Simulation summary

Within rVV10, MgBe₃C₈ [Immm] is found to have a cell volume V (24 atoms) of 256.0 Å³ and a volume per atom of 10.67 Å³.
monoclinic Ga₂O₃ was studied in SevenNet-0 (machine-learned potential), where its cell volume V (Z = 4) equals 219.2 Å³.
Within MACE-MPA-0 (machine-learned potential), Zr₃Sc₃Ru₂Pd₄ [I4/mmm] is found to have a cell volume V of 435.4 Å³ and a number of atoms in the cell of 24.
Ca₂AsF [Pmmn] was studied in GGA-PBEsol, where its cell volume V equals 174.4 Å³ and its number of formula units Z equals 2.
Within GGA-PBEsol, GeSb₂Te₄ [I4̄m2] is found to have a cell volume V of 429.9 Å³ and a number of atoms in the cell of 14.
Within r²SCAN, Li2HgPdF8 [Cmmm] is found to have a cell volume V (24 atoms) of 297.8 Å³ and a volume per atom of 12.41 Å³.
Mg₃ZnO₄ [Pmmm] was studied in GGA-PBE, where its cell volume V (8 atoms) equals 77.92 Å³.
Within LAK, InGaN₂ [P4̄m2] is found to have a cell volume V of 55.52 Å³ and a number of atoms in the cell of 4.